{"formula": "C₈H₉N₃O₂Se₂", "sg": "P1̄, #2", "xc": "r2SCAN+D3(BJ)", "remark": "doubtful", "conduction-band effective mass [m₀]": 6.96}
{"formula": "K2NiF4-type Sr₂TiO₄", "case": "shear strain of +4.5% between the [110] and [001] directions", "xc": "DFT-PBEsol", "remark": "doubtful", "conduction-band effective mass [m₀]": 0.59}
{"formula": "C9Fe3O9Te2", "sg": "P-1", "case": "at 0.5 GPa", "xc": "DFT (LDA)", "conduction-band effective mass [m₀]": 4.20}
{"formula": "Rb₂AgInCl₆", "sg": "R3̄, #148", "xc": "r2SCAN+rVV10", "conduction-band effective mass [m₀]": 0.37}
{"formula": "C₅H₇Cl₂N₅O", "sg": "Pnma, #62", "xc": "r2SCAN+rVV10", "conduction-band effective mass [m₀]": 3.10}
{"formula": "moissanite-6H (SiC)", "case": "shear strain of +0.75% between the [11̄00] and [112̄0] directions", "xc": "GFN1-xTB (tight binding)", "remark": "doubtful", "conduction-band effective mass [m₀]": 0.61, "expt.": "unstrained SiC (6H, P63mc): electron mass = 0.61 m_e"}
{"formula": "type-IV clathrate Si", "sg": "P6/mmm", "xc": "DFT-r2SCAN", "conduction-band effective mass [m₀]": 0.49, "expt.": "Si (phase not stated): electron mass = 0.19 m_e (light electrons (smaller of two masses))"}
{"formula": "LuScO2BrCl", "sg": "Pmm2", "xc": "DFT-r2SCAN", "remark": "doubtful", "conduction-band effective mass [m₀]": 2.48}
{"formula": "Na₂CaCeSe₄", "sg": "P2/m, #10", "xc": "r2SCAN+rVV10", "conduction-band effective mass [m₀]": 35.00}
{"formula": "C₁₃H₁₄BrNO", "sg": "P1̄, #2", "xc": "r2SCAN+rVV10", "conduction-band effective mass [m₀]": 6.20}
{"formula": "KH3N3C3O3Cl", "sg": "R3m", "xc": "DFT-PBEsol", "remark": "doubtful: it relaxed to a cell whose proportions differ from the given one's by over 8%", "conduction-band effective mass [m₀]": 7.62}
{"formula": "Cs2SrU3Se8", "sg": "R3m", "xc": "r2SCAN+rVV10", "conduction-band effective mass [m₀]": 3.30}
{"formula": "MnCr₂NbO₈", "sg": "Cmmm, #65", "xc": "r2SCAN+U", "conduction-band effective mass [m₀]": 2.50}
{"formula": "TiSiO₄", "sg": "P6₃mc, #186", "xc": "GAM", "conduction-band effective mass [m₀]": 3.10}
{"formula": "C₃₄H₂₈CaN₂O₈P₂", "sg": "C2, #5", "xc": "r2SCAN+rVV10", "conduction-band effective mass [m₀]": 5.50}
{"formula": "MgSb2F8", "sg": "C2/m", "xc": "rVV10", "conduction-band effective mass [m₀]": 1.17}
{"formula": "BaTaF₇", "sg": "P2₁/c, #14", "xc": "DFT-r2SCAN", "conduction-band effective mass [m₀]": 38.00}
{"formula": "Cs₂BiSbTe₄", "sg": "Pm, #6", "case": "superlattice with a 2 + 2 repeat", "xc": "DFT-HSE06", "conduction-band effective mass [m₀]": 0.16}
{"formula": "Ag2BO2F", "sg": "Cmcm", "xc": "DFT-r2SCAN", "conduction-band effective mass [m₀]": 0.77}
{"formula": "CdHgZn2S4", "sg": "P3m1", "xc": "TM", "conduction-band effective mass [m₀]": 0.13}
{"formula": "Ca₂GaSbO₆", "sg": "P2₁/c, #14", "xc": "DFT-r2SCAN", "conduction-band effective mass [m₀]": 0.47}
{"formula": "Ag4CuAuTa2Te8", "sg": "I-4m2", "xc": "DFT-PBEsol", "remark": "doubtful", "conduction-band effective mass [m₀]": 1.03}
{"formula": "NaGeSb", "sg": "P3m1", "xc": "DFT-HSE06", "conduction-band effective mass [m₀]": 0.20}
{"formula": "Na3ErBi2Se6", "sg": "C2/m", "xc": "r2SCAN+rVV10", "conduction-band effective mass [m₀]": 0.47}